Calculations on CsNaPuF6 (space group P-31c) with r²SCAN yield a local magnetic moment on Pu of 3.50 Bohr magnetons.

With r²SCAN, we obtain for LiV2O4 (space group Fd-3m) a local magnetic moment on V of 1.17 Bohr magnetons.

With r²SCAN, we obtain for Ce$_4$N$_8$Pa$_3$U (space group #166) a local magnetic moment on Pa of 0.06 Bohr magnetons and a local magnetic moment on U of -0.96 Bohr magnetons.

With r²SCAN, we obtain for AlFe$_2$Pt (space group #216) a local magnetic moment on Pt of 0.26 Bohr magnetons and a local magnetic moment on Al of -0.07 Bohr magnetons.